At the r2SCAN level, Ta₃S₂ (space group No. 39) (at 600 kelvin) (remark: metallic, and in good metals electrons carry most of the heat; the lattice part leaves out scattering by electrons, so may be too high) shows a lattice thermal conductivity (a) of 6.0 W/(m K), a lattice thermal conductivity (b) of 3.6 W/(m K) and a lattice thermal conductivity (c) of 9.1 W/(m K). According to r2SCAN+rVV10, Sr₂SiTe₂S₂ (space group No. 11) (at 600 kelvin) has a lattice thermal conductivity of 0.61 W/(m K), an isotopically pure lattice thermal conductivity of 0.61 W/(m K), a lattice thermal conductivity in 100 nm grains of 0.53 W/(m K), a lattice thermal diffusivity of 0.42 mm²/s, an isochoric heat capacity of 1.43 MJ/(m³ K) and a heat capacity weighted anharmonic linewidth percent of frequency of 7.1. At the r2SCAN level, vuagnatite (CaAlSiO₄(OH)) (at 600 kelvin) shows a lattice thermal conductivity (a) of 4.3 W/(m K), a lattice thermal conductivity (b) of 3.6 W/(m K) and a lattice thermal conductivity (c) of 5.0 W/(m K). According to r2SCAN, indium orthophosphate (space group No. 141) (at 300 kelvin) has a lattice thermal conductivity (a) of 7.0 W/(m K), a lattice thermal conductivity (b) of 7.0 W/(m K) and a lattice thermal conductivity (c) of 9.4 W/(m K).